r²SCAN+rVV10 with HSE06 band edges gives a Cd-site vacancy (VCd) in Cd$_4$Te$_3$Se (Pmm2) (site 1a at 0 0 0) (remark: further charges may be stable) an ε(+2/0) − E$_v$ of 0.12 eV, an E$_c$ − ε(+2/0) of 1.27 eV, an ε(-1/-2) − E$_v$ of 0.66 eV and an E$_c$ − ε(-1/-2) of 0.74 eV.